monoclinic NaGaTeSe in Cc, no. 9; r²SCAN; unit-cell volume (16 atoms) 475.4 Å³; volume per atom 29.71 Å³
hexagonal KAgTe in P63/mmc, no. 194; SevenNet-0 (machine-learned potential); volume of the conventional unit cell 201.5 Å³; number of atoms in the cell 6; volume per atom 33.58 Å³
cubic silver antimonate in Pm-3m, no. 221; GGA-PBEsol; unit cell volume 61.17 Å³; number of formula units Z 1
tetragonal IrRh2Pt in P4/mmm, no. 123; r²SCAN; unit-cell volume 56.90 Å³; number of formula units Z 1
rhombohedral Sb2S2Te in R-3m, no. 166; PBEsol+D3; unit cell volume (hexagonal axes, Z = 3) 379.1 Å³
rhombohedral Ti3VC2N2 in R-3m, no. 166; r²SCAN; cell volume (hexagonal axes) 229.5 Å³; number of formula units Z 3
Ruddlesden-Popper Ba2PbO4 in I4/mmm; GGA-PBE; unit cell volume 255.9 Å³; number of formula units Z 2
rhombohedral Mg16Al12P in R3m, no. 160; r²SCAN; unit-cell volume (hexagonal axes) 1696 Å³; number of formula units Z 3; volume per atom 19.50 Å³
cubic Li2AuIn in F-43m, no. 216; AM05; unit cell volume (16 atoms) 271.0 Å³
tetragonal YLF in I41/a, no. 88; r²SCAN+rVV10; unit cell volume 282.0 Å³; number of formula units Z 4; volume per atom 11.75 Å³
rhombohedral Sc3VRu4 in R-3m, no. 166; r²SCAN; volume of the conventional unit cell (hexagonal axes, 24 atoms) 370.6 Å³; volume per atom 15.44 Å³
orthorhombic FeGaRh2O6 in Pmmn, no. 59; r²SCAN+U; cell volume V 213.2 Å³; number of atoms in the cell 20
2H-YCuO2 in P63/mmc, no. 194; r²SCAN; volume of the unit cell 122.7 Å³; number of formula units Z 2
tetragonal FeAu2Cu in P4/mmm, no. 123; PET-OMat-S (machine-learned potential); cell volume V 60.26 Å³; number of formula units Z 1
tetragonal Cs2Ca2PAs in P4mm, no. 99; GGA-PBEsol; cell volume 207.2 Å³; number of atoms in the cell 6
rhombohedral LuScP2 in R-3m, no. 166; GGA-PBEsol; volume of the unit cell (hexagonal axes, Z = 3) 230.2 Å³
tetragonal TlAg8Cu8Al15S32 in P-4, no. 81; r²SCANh; cell volume (Z = 1) 1276 Å³; volume per atom 19.94 Å³
monoclinic Hf4ZnC3Bi in P21/m, no. 11; r²SCAN; unit cell volume (18 atoms) 288.0 Å³; volume per atom 16.00 Å³
orthorhombic CaPtGe2 in Immm, no. 71; r²SCAN; unit cell volume 629.4 Å³; number of formula units Z 8
hexagonal Ca5Bi3O in P63/mcm, no. 193; r²SCAN; conventional cell volume 484.9 Å³; number of formula units Z 2; volume per atom 26.94 Å³
tetragonal NaGaTe2 in I4/mcm, no. 140; GGA-PBE; conventional cell volume (Z = 4) 473.0 Å³
orthorhombic KBaIrP2 in Cmcm, no. 63; GGA-PBE; unit cell volume (20 atoms) 510.6 Å³; volume per atom 25.53 Å³
rhombohedral Sc6YGaO12 in R-3, no. 148; MACE-MPA-0 (machine-learned potential); unit cell volume (hexagonal axes) 743.2 Å³; number of formula units Z 3
Cs2Zn2AsSb in P-6m2; PET-OMat-S (machine-learned potential); unit cell volume 210.1 Å³; number of atoms in the cell 6; volume per atom 35.02 Å³